DFT results

cubic Y$_2$O$_3$, germanium–aluminum defect pair (Ge$_{\mathrm{Y}}$–Al$_{\mathrm{Y}}$) by PBE0 => binding energy of the complex for (Al$_{\mathrm{Y}}$–Ge$_{\mathrm{Y}}$)$^{+2}$ from Al$_{\mathrm{Y}}^{+1}$ + Ge$_{\mathrm{Y}}^{+1}$ (energy released on pairing) 0.62 eV, binding energy of the complex for (Al$_{\mathrm{Y}}$–Ge$_{\mathrm{Y}}$)$^{+1}$ from Al$_{\mathrm{Y}}^{0}$ + Ge$_{\mathrm{Y}}^{+1}$ (energy released on pairing) 0.56 eV, binding energy of the complex for (Al$_{\mathrm{Y}}$–Ge$_{\mathrm{Y}}$)$^{-1}$ from Al$_{\mathrm{Y}}^{0}$ + Ge$_{\mathrm{Y}}^{-1}$ (energy released on pairing) 0.68 eV
monoclinic ZrO$_2$, nitrogen–chlorine defect pair (N$_{\mathrm{O}}$–Cl$_{\mathrm{O}}$) by r²SCAN (remark: the host may rearrange around Cl_O–N_O(+2)) => binding energy of the complex for (Cl$_{\mathrm{O}}$–N$_{\mathrm{O}}$)$^{+2}$ from Cl$_{\mathrm{O}}^{+1}$ + N$_{\mathrm{O}}^{+1}$ (energy released on pairing) 0.52 eV
bixbyite In$_2$O$_3$ (Ia$\bar{3}$, cubic), vacancy–carbon defect pair (Va$_{\mathrm{O}}$–C$_{\mathrm{O}}$) by PBE0 (remark: C_O–v_O(+8) may not be converged; the host may rearrange around C_O–v_O(+8); C_O(+6) may not be converged) => binding energy of the complex for (C$_{\mathrm{O}}$–Va$_{\mathrm{O}}$)$^{+8}$ from C$_{\mathrm{O}}^{+6}$ + Va$_{\mathrm{O}}^{+2}$ (energy released on pairing) -2.73 eV
diamond cubic Si (Fd$\bar{3}$m, cubic), tin–gallium defect pair (Sn$_{\mathrm{Si}}$–Ga$_{\mathrm{Si}}$) by HSE => binding energy of the complex for (Ga$_{\mathrm{Si}}$–Sn$_{\mathrm{Si}}$)$^{0}$ from Ga$_{\mathrm{Si}}^{-1}$ + Sn$_{\mathrm{Si}}^{0}$ + h⁺ (energy released on pairing) 0.17 eV, binding energy of the complex for (Ga$_{\mathrm{Si}}$–Sn$_{\mathrm{Si}}$)$^{-1}$ from Ga$_{\mathrm{Si}}^{-1}$ + Sn$_{\mathrm{Si}}^{0}$ (energy released on pairing) -0.03 eV
zinc-blende GaAs (F$\bar{4}$3m, cubic), indium–gallium defect pair (In$_{\mathrm{Ga}}$–Ga$_{\mathrm{As}}$) by r²SCAN => binding energy of the complex for (Ga$_{\mathrm{As}}$–In$_{\mathrm{Ga}}$)$^{+1}$ from Ga$_{\mathrm{As}}^{+1}$ + In$_{\mathrm{Ga}}^{0}$ (energy released on pairing) 0.10 eV, binding energy of the complex for (Ga$_{\mathrm{As}}$–In$_{\mathrm{Ga}}$)$^{0}$ from Ga$_{\mathrm{As}}^{0}$ + In$_{\mathrm{Ga}}^{0}$ (energy released on pairing) 0.11 eV, binding energy of the complex for (Ga$_{\mathrm{As}}$–In$_{\mathrm{Ga}}$)$^{-1}$ from Ga$_{\mathrm{As}}^{-1}$ + In$_{\mathrm{Ga}}^{0}$ (energy released on pairing) 0.07 eV, binding energy of the complex for (Ga$_{\mathrm{As}}$–In$_{\mathrm{Ga}}$)$^{-2}$ from Ga$_{\mathrm{As}}^{-2}$ + In$_{\mathrm{Ga}}^{0}$ (energy released on pairing) -0.12 eV
InGaZnO$_4$ (P2/m, monoclinic), vacancy–nitrogen defect pair (Va$_{\mathrm{O}}$–N$_{\mathrm{O}}$), chemically ordered alloy by HSE (remark: the host may rearrange around N_O–v_O(+4); N_O–v_O(+4) may not be converged; the host may rearrange around N_O(+2)) => binding energy of the complex for (N$_{\mathrm{O}}$–Va$_{\mathrm{O}}$)$^{+4}$ from N$_{\mathrm{O}}^{+2}$ + Va$_{\mathrm{O}}^{+2}$ (energy released on pairing) -0.29 eV
C (Fd-3m), Be on C's site next to Mg on C's site by HSE => binding energy of the complex for Fermi level at the valence band maximum (energy released on pairing) 5.61 eV, binding energy of the complex for Fermi level in the middle of the gap (energy released on pairing) 4.48 eV, binding energy of the complex for Fermi level at the conduction band minimum (energy released on pairing) -1.08 eV, binding energy of the complex for neutral defects (energy released on pairing) 6.65 eV
α-quartz SiO$_2$ (P3$_2$21, trigonal), fluorine–fluorine defect pair (F$_{\mathrm{i}}$–F$_{\mathrm{O}}$) by r²SCAN (remark: F_i can rearrange into a lower defect) => binding energy of the complex for (F$_{\mathrm{O}}$–F$_{\mathrm{i}}$)$^{0}$ from F$_{\mathrm{O}}^{+1}$ + F$_{\mathrm{i}}^{-1}$ (energy released on pairing) 3.14 eV, binding energy of the complex for (F$_{\mathrm{O}}$–F$_{\mathrm{i}}$)$^{-2}$ from F$_{\mathrm{O}}^{-1}$ + F$_{\mathrm{i}}^{-1}$ (energy released on pairing) -0.60 eV